Computed values

DFT-PBE predicts that Ni4Si4Y3 in Immm has a unit-cell volume of 352.2 Å³ and a number of atoms in the cell of 22.
SevenNet-l3i5 (machine-learned potential) gives Mn3SiTa2 in R-3m a unit-cell volume (hexagonal axes) of 238.3 Å³ and a number of formula units Z of 3.
SevenNet-0 (machine-learned potential) predicts that CN2Nb2W2 in Imm2 has a unit-cell volume of 165.9 Å³ and a number of formula units Z of 2.
rev-vdW-DF2 gives C15 CaPt2 in Fd-3m a unit-cell volume (Z = 8) of 452.4 Å³.
PBE+U predicts that AgCr3Cs2F12 in R-3m has a unit-cell volume (hexagonal axes, Z = 3) of 931.5 Å³ and a volume per atom of 17.25 Å³.
rev-vdW-DF2 gives Au3ClI2 in Cmme a unit-cell volume of 715.4 Å³ and a number of formula units Z of 4.
MACE-MPA-0 (machine-learned potential) gives Mn7Pd in Fm-3m a unit-cell volume (Z = 4) of 395.9 Å³ and a volume per atom of 12.37 Å³.
SevenNet-l3i5 (machine-learned potential) predicts that Al3InO6 in R3 has a unit-cell volume (hexagonal axes, 30 atoms) of 292.0 Å³ and a volume per atom of 9.735 Å³.
r2SCAN+rVV10 gives CsAgBr2 in P4/nmm a unit-cell volume of 276.9 Å³ and a number of atoms in the cell of 8.
PBEsol+D3(BJ) predicts that rhombohedral Sb2Se3 has a unit-cell volume (hexagonal axes, 15 atoms) of 371.5 Å³ and a volume per atom of 24.77 Å³.
r2SCAN+rVV10 predicts that C12H11N3 in P21 has a unit-cell volume of 485.2 Å³ and a number of atoms in the cell of 52.
SevenNet-l3i5 (machine-learned potential) predicts that CsNaHgTe2 in I-4m2 has a unit-cell volume of 377.7 Å³ and a number of formula units Z of 2.
r2SCAN+rVV10 gives Fe2CoGe in P4/mmm a unit-cell volume (Z = 1) of 48.33 Å³ and a volume per atom of 12.08 Å³.
PET-OMat-S (machine-learned potential) gives GaSc3 in Pm-3m a unit-cell volume of 85.03 Å³ and a number of atoms in the cell of 4.
PET-OMat-S (machine-learned potential) predicts that Ni2Ru3Y in P6/mmm has a unit-cell volume of 93.38 Å³ and a number of atoms in the cell of 6.
DFT-PBEsol gives Cd5S3Te2 in Imm2 a unit-cell volume of 561.6 Å³, a number of atoms in the cell of 20 and a volume per atom of 28.08 Å³.